{"compound": "Sr2TiGeN4", "space_group": "P4mm, tetragonal", "method": "DFT-HSE06", "calculated band gap [eV]": 1.21}
{"compound": "NiBi2Se", "space_group": "R-3m, rhombohedral", "method": "DFT-PBEsol", "energy of formation [eV/atom]": -0.16}
{"compound": "RbNbO2Cl2", "space_group": "P2_1/m, monoclinic", "system": "gap: HSE06, wavelength: 589, thickness: 500", "method": "an independent-particle absorption spectrum (r2SCAN+rVV10, shifted to HSE06's gap)", "calculated height of the onset of absorption above the band gap [eV]": 0.16, "spread of the onset of absorption between polarisations [eV]": 0.70, "absorption coefficient at 589 nm [per μm]": 0.00, "limiting solar efficiency of a film 500 nm thick [%]": 0.3, "refractive index at 589 nm": 1.98, "birefringence at 589 nm": 0.140}
{"compound": "PrNi2Ge2", "space_group": "I4/mmm, tetragonal", "method": "DFT-PBE", "shear modulus [GPa]": 48.6, "Young's modulus [GPa]": 127}